r2SCAN meta-GGA run on melilite-type Dy2Be2GeO7, T = 300 K finished: median mean free path (MFP) of heat-conducting phonons = 86 nm, median velocity of the phonons responsible for heat conduction = 3.3 km/s, median heat-carrier lifetime = 22 ps